| Compound | Symmetry | Case | Theory | Remark | Result |
|---|---|---|---|---|---|
| Tl5Pu3O12 | P-62m | - | r2SCAN | - | E above hull 115 meV per atom; energy of cohesion 4.63 eV/atom; DOS(E_F) 0.22 per eV per atom; bare Sommerfeld coefficient 10.4 mJ/(mol K²); mass density 8.80 g/cm^3; ΔH_f (incl. SOC) -1.941 eV/atom |
| RbCrSe2 | R3m | - | r2SCAN | - | vibrational entropy at 50 K 18.0 J/(mol K); vibrational entropy at 100 K 54.8 J/(mol K); vibrational entropy at 200 K 111.2 J/(mol K); vibrational entropy at 298 K 148.0 J/(mol K); vibrational entropy at 600 K 216.0 J/(mol K); vibrational entropy at 1000 K 266.8 J/(mol K) |
| CaAu2SnGe | P4/nmm | - | r2SCAN | - | E above hull 39 meV per atom; energy of cohesion 3.70 eV/atom; DOS(E_F) 0.35 per eV per atom; bare Sommerfeld coefficient 4.15 mJ/(mol K²); mass density 9.35 g/cm^3; ΔH_f (incl. SOC) -0.501 eV/atom |
| WNi2 | Immm | - | PET-OMAD-S (machine-learned potential) | - | frequency of the lowest Γ-point optical mode (negative values denote imaginary frequencies) 149.0 cm⁻¹; isotropically averaged linear thermal expansion coefficient (TEC) at 300 K 7.997 ppm/K; thermodynamic Grüneisen parameter γ_th at 300 K 1.919; heat capacity at 300 K under constant pressure 70.59 J/(mol K); entropy S at T = 298.15 K 88.56 J/(mol K) |
| Nb3W2Mo3 | Immm | - | r2SCAN | - | E above hull 0.0 meV per atom; energy of cohesion 6.63 eV/atom; DOS(E_F) 0.43 per eV per atom; bare Sommerfeld coefficient 8.16 mJ/(mol K²); mass density 11.77 g/cm^3; ΔH_f (incl. SOC) -0.112 eV/atom |
| Ca3Pt3CuAs4 | Pmmm | - | r2SCAN | - | E above hull 53 meV per atom; energy of cohesion 4.46 eV/atom; DOS(E_F) 0.23 per eV per atom; bare Sommerfeld coefficient 6.1 mJ/(mol K²); mass density 8.21 g/cm^3; ΔH_f (incl. SOC) -0.926 eV/atom |
| RhPdAs | P4/nmm | - | r2SCAN | - | E above hull 0.0 meV per atom; energy of cohesion 4.63 eV/atom; DOS(E_F) 0.14 per eV per atom; bare Sommerfeld coefficient 0.96 mJ/(mol K²); mass density 10.12 g/cm^3 |
| FeNiIr4Ga2 | P4/mmm | - | r2SCAN | - | E above hull 8 meV per atom; energy of cohesion 5.73 eV/atom; DOS(E_F) 0.63 per eV per atom; bare Sommerfeld coefficient 11.84 mJ/(mol K²); mass density 15.8 g/cm^3; ΔH_f (incl. SOC) -0.271 eV/atom |
| CaCu2Al | R-3m | - | r2SCAN | - | E above hull 0.0 meV per atom; energy of cohesion 3.64 eV/atom; DOS(E_F) 0.39 per eV per atom; bare Sommerfeld coefficient 3.68 mJ/(mol K²); mass density 4.18 g/cm^3 |
| Sc5TiRh6 | Cmmm | - | r2SCAN | - | E above hull 13 meV per atom; energy of cohesion 5.81 eV/atom; DOS(E_F) 0.51 per eV per atom; bare Sommerfeld coefficient 14.5 mJ/(mol K²); mass density 7.57 g/cm^3 |
| PrRhSn | P-62m | - | r2SCAN | - | isochoric molar heat capacity at 50 K 35.1 J/(mol K); isochoric molar heat capacity at 100 K 60.0 J/(mol K); isochoric molar heat capacity at 200 K 70.5 J/(mol K); isochoric molar heat capacity at 298 K 72.9 J/(mol K); isochoric molar heat capacity at 600 K 74.4 J/(mol K); isochoric molar heat capacity at 1000 K 74.7 J/(mol K) |
| LiZrCoSi | P4_2/mmc | - | PBEsol+DMFT | - | Sommerfeld parameter γ 7.708 mJ/(mol K²) |
| Nb4W3 | Cm | - | r2SCAN | - | E above hull 15 meV per atom; energy of cohesion 7.13 eV/atom; DOS(E_F) 0.75 per eV per atom; bare Sommerfeld coefficient 12.39 mJ/(mol K²); mass density 12.9 g/cm^3; ΔH_f (incl. SOC) -0.025 eV/atom |
| L21 TiCo2Ge | - | +2% (110) biaxial strain | PBEsol+DMFT | - | Sommerfeld parameter γ 27.700 mJ/(mol K²) |
| Ba2TiSnO6 | Fm-3m | - | r2SCAN | - | vibrational entropy at 50 K 13 J/(mol K); vibrational entropy at 100 K 55 J/(mol K); vibrational entropy at 200 K 147 J/(mol K); vibrational entropy at 298 K 221 J/(mol K); vibrational entropy at 600 K 377 J/(mol K); vibrational entropy at 1000 K 500 J/(mol K) |
| Y2Zn | Pnma | - | r2SCAN | - | E above hull 0.0 meV per atom; energy of cohesion 3.51 eV/atom; DOS(E_F) 0.32 per eV per atom; bare Sommerfeld coefficient 2.25 mJ/(mol K²); mass density 5.20 g/cm^3 |
| double perovskite LiLa2ReO6 | - | - | r2SCAN | - | isochoric molar heat capacity at 50 K 39 J/(mol K); isochoric molar heat capacity at 100 K 92 J/(mol K); isochoric molar heat capacity at 200 K 165 J/(mol K); isochoric molar heat capacity at 298 K 201 J/(mol K); isochoric molar heat capacity at 600 K 235 J/(mol K); isochoric molar heat capacity at 1000 K 244 J/(mol K) |
| Lu2(SO4)3 | R-3c | - | r2SCAN | - | isochoric molar heat capacity at 50 K 80 J/(mol K); isochoric molar heat capacity at 100 K 146 J/(mol K); isochoric molar heat capacity at 200 K 223 J/(mol K); isochoric molar heat capacity at 298 K 275 J/(mol K); isochoric molar heat capacity at 600 K 360 J/(mol K); isochoric molar heat capacity at 1000 K 398 J/(mol K) |
| Sc4TiC4 | I4/m | - | PBEsol+DMFT | - | Sommerfeld parameter γ 16.245 mJ/(mol K²) |
| Cd2SnSiAs4 | I-4 | - | PET-OMAD-S (machine-learned potential) | - | isotropically averaged linear thermal expansion coefficient (TEC) at 300 K 8.329 ppm/K; thermodynamic Grüneisen parameter γ_th at 300 K 0.972; heat capacity at 300 K under constant pressure 188.00 J/(mol K); entropy S at T = 298.15 K 298.56 J/(mol K) |
| InBS3 | P6_1 | - | PET-MAD, harmonic, on a structure that the potential relaxed and DFT didn't | - | ω_upper/ω_lower of the lowest phonon gap (MLIP, 1 if none) 1.09; zero-point energy from a machine-learned potential 57.1 meV per atom; vibrational contribution to the entropy at T = 298 K (ML potential) 118.0 J/(mol K) |
| Eu2PdSi3 | P6/mmm | - | r2SCAN | - | vibrational entropy at 50 K 22.8 J/(mol K); vibrational entropy at 100 K 70.8 J/(mol K); vibrational entropy at 200 K 146.4 J/(mol K); vibrational entropy at 298 K 199.2 J/(mol K); vibrational entropy at 600 K 298.8 J/(mol K); vibrational entropy at 1000 K 374.4 J/(mol K) |
| BiMnO(PO4) | P2_1/c | - | r²SCAN+U | - | vibrational entropy at 50 K 16.0 J/(mol K); vibrational entropy at 100 K 50.4 J/(mol K); vibrational entropy at 200 K 115.2 J/(mol K); vibrational entropy at 298 K 167.2 J/(mol K); vibrational entropy at 600 K 281.6 J/(mol K); vibrational entropy at 1000 K 376.0 J/(mol K) |
| Ca3LaB24 | Cmmm | - | r2SCAN | - | E above hull 0.0 meV per atom; energy of cohesion 6.19 eV/atom; DOS(E_F) 0.05 per eV per atom; bare Sommerfeld coefficient 3.6 mJ/(mol K²); mass density 3.04 g/cm^3 |
| YPdCu4 | P-6m2 | - | r2SCAN | - | E above hull 28 meV per atom; energy of cohesion 4.29 eV/atom; DOS(E_F) 0.53 per eV per atom; bare Sommerfeld coefficient 7.50 mJ/(mol K²); mass density 8.19 g/cm^3 |
| GdU4N4S5 | I4/mmm | - | r2SCAN | - | E above hull 5 meV per atom; energy of cohesion 6.13 eV/atom; DOS(E_F) 0.58 per eV per atom; bare Sommerfeld coefficient 19.3 mJ/(mol K²); mass density 8.76 g/cm^3; ΔH_f (incl. SOC) -1.896 eV/atom |
| amorphous As5Se68Te27 | - | - | r²SCAN+rVV10 | a learned potential made the glass | vibrational entropy at 300 K 5.59 k_B per atom; zero-point energy 21.7 meV per atom |
| La2Cu15Al2 | R-3m | - | r2SCAN | - | E above hull 48 meV per atom; energy of cohesion 4.01 eV/atom; DOS(E_F) 0.55 per eV per atom; bare Sommerfeld coefficient 24.9 mJ/(mol K²); mass density 7.83 g/cm^3 |
| Sc5HfP6 | C2/m | - | r2SCAN | - | E above hull 0.0 meV per atom; energy of cohesion 5.58 eV/atom; DOS(E_F) 0.17 per eV per atom; bare Sommerfeld coefficient 4.7 mJ/(mol K²); mass density 4.39 g/cm^3; ΔH_f (incl. SOC) -1.675 eV/atom |
| Zr3TiPd2 | Cmmm | - | r2SCAN | - | E above hull 87 meV per atom; energy of cohesion 5.39 eV/atom; DOS(E_F) 0.80 per eV per atom; bare Sommerfeld coefficient 11.28 mJ/(mol K²); mass density 7.70 g/cm^3 |
| Sc2Cd2C | R-3m | - | r2SCAN | - | E above hull 5 meV per atom; energy of cohesion 3.99 eV/atom; DOS(E_F) 0.53 per eV per atom; bare Sommerfeld coefficient 6.20 mJ/(mol K²); mass density 5.72 g/cm^3 |
| Sc2PO | R-3m | - | r2SCAN | - | E above hull 210 meV per atom; energy of cohesion 5.84 eV/atom; DOS(E_F) 0.35 per eV per atom; bare Sommerfeld coefficient 3.28 mJ/(mol K²); mass density 3.88 g/cm^3 |